DFT results

* Sc2Ni2Si3 [Cmcm]: r²SCAN average Bader charge of Sc 1.54 e, average Bader charge of Ni -0.57 e, average Bader charge of Si -0.65 e